Simulation summary

B4 U1 [P4/mbm] was studied in HSE06+D3, where its U spin moment equals 1.74 μ_B.